DFT results

According to PBE+D3(BJ), AgAu2N (P4/mmm) has a cell volume V of 78.05 Å³ and a number of formula units Z of 1.

According to PBE, Zr2SrBaO6 (Cmmm, #65) has a unit cell volume of 299.2 Å³ and a number of formula units Z of 2.

According to r²SCAN+rVV10, AuCs3I2 (I4/mmm, #139) has a unit cell volume (Z = 2) of 639.2 Å³.

At the PBEsol level, Si3GeN4O2 (P1, #1) shows a cell volume V (10 atoms) of 124.0 Å³.

At the LDA level, ZnSe (Fm-3m, #225) shows a volume of the unit cell of 141.4 Å³, a number of formula units Z of 4 and a volume per atom of 17.67 Å³.

At the r2SCAN level, BaNa2RbH5 (C2, #5) shows a unit cell volume of 689.0 Å³ and a number of formula units Z of 4.

At the PBE level, NiFeB2 (Pmn2_1, #31) shows a unit cell volume (Z = 2) of 63.34 Å³.

At the MACE-MPA-0 (machine-learned potential) level, Ba2CoMoO6 (Fm-3m) shows a cell volume of 560.5 Å³ and a number of formula units Z of 4.